Simulation summary

| Formula | Space group | Functional | Result |
|---|---|---|---|
| Ni4BaAs2 | No. 65 | r2SCAN | EFG V_zz (Ba) -10.6 ×10²¹ V/m²; Ba-site field-gradient asymmetry parameter 0.04; magnitude of C_Q(Ba) 60.7 MHz; position of the highest-frequency peak in the barium NQR spectrum 30.4 MHz; EFG V_zz (As) -0.15 ×10²¹ V/m²; As-site field-gradient asymmetry parameter 0.80 |
| SnPdMg6 | No. 123 | r2SCAN | EFG V_zz (Sn) 9.50 ×10²¹ V/m²; Sn-site field-gradient asymmetry parameter 0.00 |
| Th3LaN4 | No. 65 | r2SCAN | EFG V_zz (La) 3.14 ×10²¹ V/m²; La-site field-gradient asymmetry parameter 0.93; magnitude of C_Q(La) 15.7 MHz; position of the highest-frequency peak in the lanthanum NQR spectrum 3.04 MHz |
| Zn2PtIr | No. 123 | r2SCAN | EFG V_zz (Zn) 2.00 ×10²¹ V/m²; Zn-site field-gradient asymmetry parameter 0.67; magnitude of C_Q(Zn) 5.90 MHz; position of the highest-frequency peak in the zinc NQR spectrum 1.65 MHz |
| C2H8Cl2CoN4S2 | No. 9 | r²SCAN+rVV10 | EFG V_zz (Co) 5.14 ×10²¹ V/m²; Co-site field-gradient asymmetry parameter 0.99; magnitude of C_Q(Co) 52.2 MHz; position of the highest-frequency peak in the cobalt NQR spectrum 10.0 MHz |
| Zn6Pd4Sr | No. 187 | r2SCAN | EFG V_zz (Sr) -3.83 ×10²¹ V/m²; Sr-site field-gradient asymmetry parameter 0.00; magnitude of C_Q(Sr) 28.2 MHz; position of the highest-frequency peak in the strontium NQR spectrum 4.70 MHz |
| Y6Ge2SiTe3 | No. 12 | r²SCAN+rVV10 | EFG V_zz (Ge) 0.50 ×10²¹ V/m²; Ge-site field-gradient asymmetry parameter 0.46; magnitude of C_Q(Ge) 2.38 MHz; position of the highest-frequency peak in the germanium NQR spectrum 0.389 MHz; EFG V_zz (Si) 0.21 ×10²¹ V/m²; Si-site field-gradient asymmetry parameter 0.84 |
| IrMgLiO4 | No. 74 | r2SCAN | EFG V_zz (Li) 0.028 ×10²¹ V/m²; magnitude of C_Q(Li) 0.027 MHz; position of the highest-frequency peak in the lithium NQR spectrum 0.014 MHz; EFG V_zz (Mg) -0.59 ×10²¹ V/m²; Mg-site field-gradient asymmetry parameter 0.84 |
| Au4AgCu3 | No. 51 | r2SCAN | EFG V_zz (Ag) -2.27 ×10²¹ V/m²; Ag-site field-gradient asymmetry parameter 0.34 |
| Ca6As2ON | No. 123 | r2SCAN | EFG V_zz (As) -0.30 ×10²¹ V/m²; As-site field-gradient asymmetry parameter 0.00; magnitude of C_Q(As) 2.24 MHz; position of the highest-frequency peak in the arsenic NQR spectrum 1.12 MHz; EFG V_zz (O) -0.01 ×10²¹ V/m²; EFG V_zz (N) -0.18 ×10²¹ V/m² |
| Ti4C3N | No. 166 | r2SCAN | EFG V_zz (N) -0.53 ×10²¹ V/m²; N-site field-gradient asymmetry parameter 0.00; magnitude of C_Q(N) 0.261 MHz; position of the highest-frequency peak in the nitrogen NQR spectrum 0.196 MHz |
| Fe2RbSe3 | No. 63 | r²SCAN+rVV10 | EFG V_zz (Rb) 0.78 ×10²¹ V/m²; Rb-site field-gradient asymmetry parameter 0.29; magnitude of C_Q(Rb) 2.51 MHz; position of the highest-frequency peak in the rubidium NQR spectrum 1.27 MHz; EFG V_zz (Fe) 3.41 ×10²¹ V/m²; Fe-site field-gradient asymmetry parameter 0.59 |
| Ga8Pd4Ba | No. 139 | r2SCAN | EFG V_zz (Ba) 7.36 ×10²¹ V/m²; Ba-site field-gradient asymmetry parameter 0.00; magnitude of C_Q(Ba) 42.0 MHz; position of the highest-frequency peak in the barium NQR spectrum 21.0 MHz; EFG V_zz (Pd) -3.26 ×10²¹ V/m²; Pd-site field-gradient asymmetry parameter 0.47 |
| HfTaCN | R3m | r2SCAN | EFG V_zz (Hf) 3.02 ×10²¹ V/m²; Hf-site field-gradient asymmetry parameter 0.00; magnitude of C_Q(Hf) 246 MHz; position of the highest-frequency peak in the hafnium NQR spectrum 52.7 MHz; EFG V_zz (Ta) -1.80 ×10²¹ V/m²; Ta-site field-gradient asymmetry parameter 0.00 |
| Ga2Zn9La3 | No. 71 | r2SCAN | EFG V_zz (Ga) 5.01 ×10²¹ V/m²; Ga-site field-gradient asymmetry parameter 0.23; magnitude of C_Q(Ga) 20.7 MHz; position of the highest-frequency peak in the gallium NQR spectrum 10.5 MHz |
| Pu3CaTl4O12 | No. 229 | r²SCAN+U | EFG V_zz (Tl) 5.99 ×10²¹ V/m²; Tl-site field-gradient asymmetry parameter 0.04; EFG V_zz (Ca) -0.035 ×10²¹ V/m²; Ca-site field-gradient asymmetry parameter 0.00; magnitude of C_Q(Ca) 0.034 MHz; position of the highest-frequency peak in the calcium NQR spectrum 0.007 MHz |
| C8H5LiO4 | No. 14 | r²SCAN+rVV10 | EFG V_zz (Li) 0.06 ×10²¹ V/m²; Li-site field-gradient asymmetry parameter 0.59; magnitude of C_Q(Li) 0.058 MHz; position of the highest-frequency peak in the lithium NQR spectrum 0.031 MHz |
| Ir8Rh2V | No. 12 | r2SCAN | EFG V_zz (V) 0.39 ×10²¹ V/m²; V-site field-gradient asymmetry parameter 0.12; magnitude of C_Q(V) 0.495 MHz; position of the highest-frequency peak in the vanadium NQR spectrum 0.106 MHz; EFG V_zz (Rh) 0.92 ×10²¹ V/m²; Rh-site field-gradient asymmetry parameter 0.74 |
| MgY2La8 | No. 12 | r2SCAN | EFG V_zz (Y) -4.79 ×10²¹ V/m²; Y-site field-gradient asymmetry parameter 0.43; EFG V_zz (Mg) -0.51 ×10²¹ V/m²; Mg-site field-gradient asymmetry parameter 0.31; magnitude of C_Q(Mg) 2.46 MHz; position of the highest-frequency peak in the magnesium NQR spectrum 0.725 MHz |
| Au4Hf | No. 87 | r2SCAN | EFG V_zz (Hf) -7.40 ×10²¹ V/m²; Hf-site field-gradient asymmetry parameter 0.00; magnitude of C_Q(Hf) 603 MHz; position of the highest-frequency peak in the hafnium NQR spectrum 129 MHz |
| Fe6Sc12Sb | No. 204 | r2SCAN | EFG V_zz (Sb) 0.00 ×10²¹ V/m² |
| WYBaNaO6 | No. 216 | r2SCAN | EFG V_zz (Na) 0.00 ×10²¹ V/m²; EFG V_zz (Ba) 0.00 ×10²¹ V/m²; EFG V_zz (Y) 0.00 ×10²¹ V/m²; EFG V_zz (W) 0.00 ×10²¹ V/m²; EFG V_zz (O) -0.85 ×10²¹ V/m²; O-site field-gradient asymmetry parameter 0.33 |
| Bi2Pb5Se2S6 | No. 164 | r²SCAN+rVV10 | EFG V_zz (Bi) -0.083 ×10²¹ V/m²; Bi-site field-gradient asymmetry parameter 0.00; magnitude of C_Q(Bi) 0.851 MHz; position of the highest-frequency peak in the bismuth NQR spectrum 0.142 MHz; EFG V_zz (Se) -4.58 ×10²¹ V/m²; Se-site field-gradient asymmetry parameter 0.00 |
| Ba3Pb2B3O9Cl | No. 20 | r2SCAN | EFG V_zz (Pb) -20.7 ×10²¹ V/m²; Pb-site field-gradient asymmetry parameter 0.60; EFG V_zz (Cl) -0.81 ×10²¹ V/m²; Cl-site field-gradient asymmetry parameter 0.78; magnitude of C_Q(Cl) 1.59 MHz; position of the highest-frequency peak in the chlorine NQR spectrum 0.873 MHz |
| Ta3V4Sn | P4/mmm | r2SCAN | EFG V_zz (V) -2.24 ×10²¹ V/m²; V-site field-gradient asymmetry parameter 0.89; magnitude of C_Q(V) 2.82 MHz; position of the highest-frequency peak in the vanadium NQR spectrum 0.552 MHz; EFG V_zz (Sn) 1.98 ×10²¹ V/m²; Sn-site field-gradient asymmetry parameter 0.00 |
| Ho2Be2SiO7 | P-421m | r2SCAN | EFG V_zz (Be) -0.43 ×10²¹ V/m²; Be-site field-gradient asymmetry parameter 0.63; magnitude of C_Q(Be) 0.555 MHz; position of the highest-frequency peak in the beryllium NQR spectrum 0.296 MHz; EFG V_zz (Si) 0.059 ×10²¹ V/m²; Si-site field-gradient asymmetry parameter 0.00 |
| double perovskite ErBa2SbO6 | - | r2SCAN | EFG V_zz (Ba) 0.00 ×10²¹ V/m²; EFG V_zz (Er) 0.00 ×10²¹ V/m²; EFG V_zz (Sb) 0.00 ×10²¹ V/m²; EFG V_zz (O) 6.69 ×10²¹ V/m²; O-site field-gradient asymmetry parameter 0.00; magnitude of C_Q(O) 4.14 MHz |
| Al4SrTe7 | No. 31 | r²SCAN+rVV10 | EFG V_zz (Sr) -3.45 ×10²¹ V/m²; Sr-site field-gradient asymmetry parameter 0.50; magnitude of C_Q(Sr) 25.4 MHz; position of the highest-frequency peak in the strontium NQR spectrum 4.15 MHz |
| Sn4BiGd3O14 | No. 166 | r2SCAN | EFG V_zz (Gd) -19.5 ×10²¹ V/m²; Gd-site field-gradient asymmetry parameter 0.09; magnitude of C_Q(Gd) 599 MHz; position of the highest-frequency peak in the gadolinium NQR spectrum 300 MHz; EFG V_zz (Bi) -20.8 ×10²¹ V/m²; Bi-site field-gradient asymmetry parameter 0.00 |
| Cs4GeBr6 | No. 167 | r²SCAN+rVV10 | EFG V_zz (Ge) -0.24 ×10²¹ V/m²; Ge-site field-gradient asymmetry parameter 0.00; magnitude of C_Q(Ge) 1.14 MHz; position of the highest-frequency peak in the germanium NQR spectrum 0.190 MHz; EFG V_zz (Br) 14.9 ×10²¹ V/m²; Br-site field-gradient asymmetry parameter 0.14 |
| Zn2PdNi | No. 123 | r2SCAN | EFG V_zz (Ni) -0.35 ×10²¹ V/m²; Ni-site field-gradient asymmetry parameter 0.00; magnitude of C_Q(Ni) 1.36 MHz; position of the highest-frequency peak in the nickel NQR spectrum 0.679 MHz; EFG V_zz (Pd) 5.17 ×10²¹ V/m²; Pd-site field-gradient asymmetry parameter 0.00 |
| Nd2TeS2 | No. 164 | r²SCAN+rVV10 | EFG V_zz (Te) -2.61 ×10²¹ V/m²; Te-site field-gradient asymmetry parameter 0.00; EFG V_zz (S) -0.86 ×10²¹ V/m²; S-site field-gradient asymmetry parameter 0.00; magnitude of C_Q(S) 1.45 MHz; position of the highest-frequency peak in the sulfur NQR spectrum 0.724 MHz |